First-principles data

compound  space group  system  theory  electron work function [eV]
AlCuFeTi(110) surface  F4̄3m, #216  d_slab = 12.4 Å  LDA  4.5
NbTi₄N₅(312̄) surface  C2/m, #12  -  r2SCAN  2.8
TlDy₃S(102) surface  Pnma, #62  -  r2SCAN+rVV10  3.7
InGe₂Te₃(011) surface  Immm, #71  -  r2SCAN+rVV10  4.2